First-principles data

Q: What does r²SCAN give for TiNbCu4Al2 in P4/mmm, tetragonal?
A: The unit-cell volume (Z = 2) is 219.0 Å³.

Task: estimate the r²SCAN result for W2Ti in Cmmm, orthorhombic.
Answer: unit-cell volume (Z = 4) 190.1 Å³ and volume per atom 15.84 Å³

Q: What does AM05 give for MnMoCo2 in P4/mmm, tetragonal?
A: The conventional cell volume is 45.00 Å³ and the number of atoms in the cell is 4.

Task: estimate the GFN1-xTB (tight binding) result for B4N2AsP in Pm, monoclinic.
Answer: cell volume (Z = 1) 73.29 Å³

Q: What does PBEsol give for Rb4In4Po3Te in Cm, monoclinic?
A: The unit-cell volume is 963.9 Å³ and the number of atoms in the cell is 24.

Task: estimate the r²SCAN result for NaCdAlP2 in P2/m, monoclinic.
Answer: cell volume V 212.8 Å³ and number of atoms in the cell 10

Q: What does BEEF-vdW give for TiWSi4 in F222, orthorhombic?
A: The unit-cell volume (Z = 4) is 330.9 Å³.

Q: What does r2SCAN+U give for MnF4 in I41md, tetragonal?
A: The cell volume (20 atoms) is 228.2 Å³.

Task: estimate the SevenNet-0 (machine-learned potential) result for BaSnSb2O8 in P-3m1, trigonal.
Answer: volume of the unit cell (12 atoms) 224.6 Å³

Q: What does PBEsol give for PbSnC2 in P-4m2, tetragonal?
A: The volume of the unit cell is 67.91 Å³ and the number of formula units Z is 1.

Task: estimate the r²SCAN result for InAlN2 in Pna21.
Answer: cell volume 203.5 Å³ and number of formula units Z 4

Task: estimate the PBEsol result for YAl2Cu3O6 in C2/m, monoclinic.
Answer: volume of the conventional unit cell 274.3 Å³, number of atoms in the cell 24 and volume per atom 11.43 Å³

Task: estimate the r2SCAN+SOC result for Hf3Sn in P63/mmc.
Answer: unit cell volume (8 atoms) 171.4 Å³

Q: What does HSE06+D3 give for TlSbO2 in C2/c, monoclinic?
A: The unit cell volume is 310.7 Å³, the number of formula units Z is 4 and the volume per atom is 19.42 Å³.

Task: estimate the vdW-DF2 result for NiAs-type VS.
Answer: unit cell volume (Z = 2) 58.84 Å³

Q: What does BEEF-vdW give for Ta2ReS4Se2 in P3m1, trigonal (remark: doubtful: the cell isn't fully relaxed)?
A: The unit-cell volume is 192.3 Å³, the number of formula units Z is 1 and the volume per atom is 21.37 Å³.

Task: estimate the LDA result for Ba2ZnSeO6 in Fm-3m, cubic.
Answer: cell volume V 486.6 Å³, number of formula units Z 4 and volume per atom 12.17 Å³

Task: estimate the r²SCAN result for CsZrO2F in P4/mmm.
Answer: unit cell volume (5 atoms) 79.05 Å³ and volume per atom 15.81 Å³

Task: estimate the r²SCAN result for Mg2RhIn5 in Cmcm, orthorhombic.
Answer: unit cell volume 704.3 Å³, number of atoms in the cell 32 and volume per atom 22.01 Å³

Q: What does SevenNet-l3i5 (machine-learned potential) give for Pt2Si in Pnma, orthorhombic?
A: The conventional cell volume (Z = 4) is 181.3 Å³.

Task: estimate the r²SCAN result for Ba2CN2H2 in P-3m1, trigonal.
Answer: unit cell volume 143.9 Å³, number of formula units Z 1 and volume per atom 20.56 Å³

Q: What does r²SCAN give for Sc2WC3 in Pbam, orthorhombic?
A: The conventional cell volume is 287.3 Å³ and the number of atoms in the cell is 24.

Q: What does r2SCAN+rVV10 give for In9Se8 in P-6m2, hexagonal?
A: The unit-cell volume is 558.8 Å³, the number of formula units Z is 1 and the volume per atom is 32.87 Å³.

Q: What does r²SCAN give for Mg6ZrS8 in Fm-3m, cubic?
A: The volume of the unit cell is 1131 Å³, the number of formula units Z is 4 and the volume per atom is 18.86 Å³.

Q: What does r2SCAN+D3(BJ) give for BSb in P63mc, hexagonal?
A: The conventional cell volume (Z = 2) is 71.16 Å³ and the volume per atom is 17.79 Å³.

Task: estimate the r2SCAN+rVV10 result for CuSe2O5 in C2/c, monoclinic.
Answer: volume of the unit cell 433.3 Å³ and number of formula units Z 4

Q: What does r2SCAN+rVV10 give for K3Nb3V2O14 in P-3m1, trigonal?
A: The unit cell volume (22 atoms) is 325.6 Å³ and the volume per atom is 14.80 Å³.

Q: What does PET-OMat-S (machine-learned potential) give for TiWAl in Cmcm, orthorhombic?
A: The unit cell volume is 189.9 Å³ and the number of formula units Z is 4.

Q: What does r²SCAN give for PbFCl-type BaClF?
A: The unit cell volume is 140.5 Å³ and the number of atoms in the cell is 6.

Q: What does r²SCAN give for defect pyrochlore TlTaO3?
A: The volume of the unit cell (Z = 16) is 1216 Å³.

Q: What does LDA give for GaB2P3 in I-4m2, tetragonal?
A: The volume of the unit cell (12 atoms) is 167.2 Å³.

Q: What does MACE-MPA-0 (machine-learned potential) give for Hf3TiO8 in Amm2, orthorhombic?
A: The cell volume (24 atoms) is 264.5 Å³ and the volume per atom is 11.02 Å³.